DFT results

crystal  space group  theory  density [g/cm^3]  energy relative to the most stable decomposition products [meV per atom]  cohesive energy (E<sub>coh</sub>) [eV/atom]
O<sub>7</sub>RbTl<sub>3</sub>V<sub>2</sub>  P-3m1  r2SCAN  6.29  -13  4.80